{"compound": "Al2GeBr8", "space_group": "C2/m", "method": "r²SCAN+rVV10 shifted to the HSE06 gap", "long-wavelength refractive index": 1.94, "high-frequency dielectric constant": 3.77, "n at 589 nm": 2.01, "birefringence in the long-wavelength limit": 0.093, "birefringence at 589 nm": 0.106, "Abbe no.": 20}
{"compound": "Sr2Ca2Bi2Se", "space_group": "I4/mmm", "method": "r²SCAN+rVV10 shifted to the HSE06 gap", "long-wavelength refractive index": 3.17, "high-frequency dielectric constant": 10.0, "n at 589 nm": 3.77, "birefringence in the long-wavelength limit": 0.141, "birefringence at 589 nm": 0.130, "direct absorption onset at α = 1 μm⁻¹ [eV]": 1.15}
{"compound": "KBaNpS4", "space_group": "I4mm", "method": "r²SCAN+rVV10 shifted to the HSE06 gap", "long-wavelength refractive index": 2.51, "high-frequency dielectric constant": 6.30, "n at 589 nm": 2.81, "birefringence in the long-wavelength limit": 0.118, "birefringence at 589 nm": 0.391, "direct absorption onset at α = 1 μm⁻¹ [eV]": 1.56}
{"compound": "Ba4Nd2Cd3Se10", "space_group": "Cmc2_1", "method": "r²SCAN+rVV10 shifted to the HSE06 gap", "long-wavelength refractive index": 2.48, "high-frequency dielectric constant": 6.16, "n at 589 nm": 2.69, "birefringence in the long-wavelength limit": 0.045, "birefringence at 589 nm": 0.064, "direct absorption onset at α = 1 μm⁻¹ [eV]": 2.47}
{"compound": "Rb2PbGeCl6", "space_group": "P1", "method": "r²SCAN shifted to the HSE06 gap with spin–orbit coupling", "long-wavelength refractive index": 2.04, "high-frequency dielectric constant": 4.17, "n at 589 nm": 2.35, "birefringence in the long-wavelength limit": 0.084, "birefringence at 589 nm": 0.261, "direct absorption onset at α = 1 μm⁻¹ [eV]": 2.07}
{"compound": "CsCuS4", "space_group": "P-1", "method": "r²SCAN+rVV10 shifted to the HSE06 gap", "long-wavelength refractive index": 2.24, "high-frequency dielectric constant": 5.02, "n at 589 nm": 2.45, "birefringence in the long-wavelength limit": 0.381, "birefringence at 589 nm": 0.564, "direct absorption onset at α = 1 μm⁻¹ [eV]": 2.33}
{"compound": "BaSrAs2", "space_group": "P-62m", "method": "r²SCAN+rVV10 shifted to the HSE06 gap", "long-wavelength refractive index": 2.71, "high-frequency dielectric constant": 7.33, "n at 589 nm": 3.37, "birefringence in the long-wavelength limit": 0.522, "birefringence at 589 nm": 1.202, "direct absorption onset at α = 1 μm⁻¹ [eV]": 1.69}
{"compound": "C20H15AuN2Sn", "space_group": "C2/c", "method": "r²SCAN+rVV10 shifted to the HSE06 gap", "long-wavelength refractive index": 1.80, "high-frequency dielectric constant": 3.25, "n at 589 nm": 1.85, "birefringence in the long-wavelength limit": 0.058, "birefringence at 589 nm": 0.061, "Abbe no.": 24}
{"compound": "Pb2NpO5", "space_group": "Immm", "method": "r²SCAN shifted to the HSE06 gap", "long-wavelength refractive index": 2.33, "high-frequency dielectric constant": 5.42, "n at 589 nm": 2.43, "birefringence in the long-wavelength limit": 0.130, "birefringence at 589 nm": 0.141, "Abbe no.": 16}
{"compound": "Na3CeSm2S6", "space_group": "C2/m", "method": "r²SCAN shifted to the HSE06 gap", "long-wavelength refractive index": 2.07, "high-frequency dielectric constant": 4.27, "n at 589 nm": 2.13, "birefringence in the long-wavelength limit": 0.104, "birefringence at 589 nm": 0.119, "Abbe no.": 23}
{"compound": "Mg2Zn3SeS4", "space_group": "I-4m2", "method": "r²SCAN shifted to the HSE06 gap", "long-wavelength refractive index": 2.18, "high-frequency dielectric constant": 4.74, "n at 589 nm": 2.26, "birefringence in the long-wavelength limit": 0.014, "birefringence at 589 nm": 0.016, "Abbe no.": 20}
{"compound": "Zn2Fe3VO8", "space_group": "C2/m", "method": "r²SCAN+U shifted to the HSE06 gap", "long-wavelength refractive index": 2.21, "high-frequency dielectric constant": 4.86, "n at 589 nm": 2.66, "birefringence in the long-wavelength limit": 0.096, "birefringence at 589 nm": 0.836, "direct absorption onset at α = 1 μm⁻¹ [eV]": 2.08}
{"compound": "Sr4P2Se", "space_group": "Fd-3m", "method": "r²SCAN+rVV10 shifted to the HSE06 gap", "long-wavelength refractive index": 2.24, "high-frequency dielectric constant": 5.02, "n at 589 nm": 2.47, "direct absorption onset at α = 1 μm⁻¹ [eV]": 2.74, "calculated absorption onset relative to the band gap [eV]": 0.92, "direct absorption onset at α = 10 μm⁻¹ [eV]": 2.92}
{"compound": "C15H15Cl2N3O4", "space_group": "P-1", "method": "r²SCAN+rVV10 shifted to the HSE06 gap", "long-wavelength refractive index": 1.72, "high-frequency dielectric constant": 2.97, "n at 589 nm": 1.76, "birefringence in the long-wavelength limit": 0.335, "birefringence at 589 nm": 0.374, "Abbe no.": 26}
{"compound": "K3CrBr6", "space_group": "P2_1/c", "method": "r²SCAN+U+rVV10 shifted to the HSE06 gap", "long-wavelength refractive index": 1.80, "high-frequency dielectric constant": 3.24, "n at 589 nm": 1.86, "birefringence in the long-wavelength limit": 0.007, "birefringence at 589 nm": 0.009, "Abbe no.": 16}
{"compound": "KPtPaSe3", "space_group": "Cmcm", "method": "r²SCAN+rVV10 shifted to the HSE06 gap", "long-wavelength refractive index": 2.96, "high-frequency dielectric constant": 8.79, "n at 589 nm": 3.93, "birefringence in the long-wavelength limit": 0.643, "birefringence at 589 nm": 2.139, "direct absorption onset at α = 1 μm⁻¹ [eV]": 1.54}
{"compound": "benitoite-type KMgP3O9", "method": "r²SCAN shifted to the HSE06 gap", "long-wavelength refractive index": 1.54, "high-frequency dielectric constant": 2.37, "n at 589 nm": 1.55, "birefringence in the long-wavelength limit": 0.024, "birefringence at 589 nm": 0.025, "Abbe no.": 87}
{"compound": "C7H11NO3S", "space_group": "Cc", "method": "r²SCAN+rVV10 shifted to the HSE06 gap", "long-wavelength refractive index": 1.65, "high-frequency dielectric constant": 2.72, "n at 589 nm": 1.66, "birefringence in the long-wavelength limit": 0.025, "birefringence at 589 nm": 0.026, "Abbe no.": 70}
{"compound": "Pa2OBr8", "space_group": "Immm", "method": "r²SCAN+rVV10 shifted to the HSE06 gap", "long-wavelength refractive index": 1.92, "high-frequency dielectric constant": 3.69, "n at 589 nm": 2.01, "birefringence in the long-wavelength limit": 0.147, "birefringence at 589 nm": 0.175, "Abbe no.": 13}
{"compound": "Pr2SiO4(CO3)", "space_group": "P-1", "method": "r²SCAN shifted to the HSE06 gap", "long-wavelength refractive index": 1.80, "high-frequency dielectric constant": 3.25, "n at 589 nm": 1.82, "birefringence in the long-wavelength limit": 0.088, "birefringence at 589 nm": 0.093, "Abbe no.": 57}
{"compound": "SrCoN3", "space_group": "C2/m", "method": "r²SCAN shifted to the HSE06 gap", "long-wavelength refractive index": 2.50, "high-frequency dielectric constant": 6.27, "n at 589 nm": 3.11, "birefringence in the long-wavelength limit": 1.383, "birefringence at 589 nm": 1.827, "direct absorption onset at α = 1 μm⁻¹ [eV]": 2.04}
{"compound": "Cu2CdSiTe2S2", "space_group": "Fmm2", "method": "r²SCAN shifted to the HSE06 gap", "long-wavelength refractive index": 2.84, "high-frequency dielectric constant": 8.07, "n at 589 nm": 3.11, "birefringence in the long-wavelength limit": 0.166, "birefringence at 589 nm": 0.223, "direct absorption onset at α = 1 μm⁻¹ [eV]": 1.49}
{"compound": "Ga(SeH)Se", "space_group": "Pna21", "method": "r²SCAN shifted to the HSE06 gap", "long-wavelength refractive index": 2.33, "high-frequency dielectric constant": 5.44, "n at 589 nm": 2.48, "birefringence in the long-wavelength limit": 0.038, "birefringence at 589 nm": 0.021, "Abbe no.": 11}
{"compound": "BaFeBP2O9", "space_group": "P-1", "method": "r²SCAN+U shifted to the HSE06 gap", "long-wavelength refractive index": 1.73, "high-frequency dielectric constant": 2.98, "n at 589 nm": 1.76, "birefringence in the long-wavelength limit": 0.094, "birefringence at 589 nm": 0.118, "Abbe no.": 33}